Computed values

GaAl4As3P2 (space group R3m)
functional: r2SCAN
volume of the conventional unit cell (hexagonal axes): 656.4 Å³
number of atoms in the cell: 30

BaPtAs2 (space group Cmcm)
functional: r2SCAN
conventional cell volume: 376.2 Å³
number of formula units Z: 4

AgIn3Sb2Te2 (space group Fmm2)
functional: HSE06+D3
cell volume V (Z = 4): 1056 Å³

LaY3Ni4O10 (space group Pm)
functional: PBEsol
unit-cell volume: 208.7 Å³
number of atoms in the cell: 18
volume per atom: 11.59 Å³